* CsRb2ZnH5 (I4/mcm, #140): r2SCAN ⟨q_Bader⟩(Cs) 0.78 e, ⟨q_Bader⟩(Rb) 0.80 e, ⟨q_Bader⟩(Zn) 0.60 e, ⟨q_Bader⟩(H) -0.60 e
* FeCoRhPt (I-4m2): r2SCAN ⟨q_Bader⟩(Fe) 0.77 e, ⟨q_Bader⟩(Co) 0.46 e, ⟨q_Bader⟩(Rh) -0.37 e, ⟨q_Bader⟩(Pt) -0.87 e
* CaLaGa2 (Amm2): r2SCAN ⟨q_Bader⟩(Ca) 1.35 e, ⟨q_Bader⟩(La) 1.29 e, ⟨q_Bader⟩(Ga) -1.32 e
* BiIn3Te2 (I4/mmm, #139): r2SCAN+rVV10 ⟨q_Bader⟩(Bi) -0.34 e, ⟨q_Bader⟩(In) 0.58 e, ⟨q_Bader⟩(Te) -0.70 e
* YMgIr4 (F-43m): r2SCAN ⟨q_Bader⟩(Y) 1.78 e, ⟨q_Bader⟩(Mg) 1.65 e, ⟨q_Bader⟩(Ir) -0.86 e
* Sr2MnNbO6 (I4/m, #87): r2SCAN+U ⟨q_Bader⟩(Sr) 1.63 e, ⟨q_Bader⟩(Mn) 1.86 e, ⟨q_Bader⟩(Nb) 2.83 e, ⟨q_Bader⟩(O) -1.33 e
* Pt4CuZnAl2 (R-3m, #166): r2SCAN ⟨q_Bader⟩(Pt) -1.35 e, ⟨q_Bader⟩(Cu) 0.35 e, ⟨q_Bader⟩(Zn) 0.69 e, ⟨q_Bader⟩(Al) 2.18 e
* Ba3In2TeO9 (P-3m1, #164): r2SCAN ⟨q_Bader⟩(Ba) 1.59 e, ⟨q_Bader⟩(In) 2.00 e, ⟨q_Bader⟩(Te) 3.40 e, ⟨q_Bader⟩(O) -1.35 e
* BiMnPa2O8 (I-4, #82): r2SCAN ⟨q_Bader⟩(Bi) 2.06 e, ⟨q_Bader⟩(Mn) 1.79 e, ⟨q_Bader⟩(Pa) 3.01 e, ⟨q_Bader⟩(O) -1.23 e
* Rb3CeBi3S8 (R-3m, #166): r2SCAN+rVV10 ⟨q_Bader⟩(Rb) 0.81 e, ⟨q_Bader⟩(Ce) 1.95 e, ⟨q_Bader⟩(Bi) 1.39 e, ⟨q_Bader⟩(S) -1.07 e
* Ni12Ga3Al (P4/mmm, #123): r2SCAN ⟨q_Bader⟩(Ni) -0.29 e, ⟨q_Bader⟩(Ga) 0.46 e, ⟨q_Bader⟩(Al) 2.05 e
* KVSbI6 (P312): r2SCAN+U+rVV10 ⟨q_Bader⟩(K) 0.83 e, ⟨q_Bader⟩(V) 1.24 e, ⟨q_Bader⟩(Sb) 1.08 e, ⟨q_Bader⟩(I) -0.52 e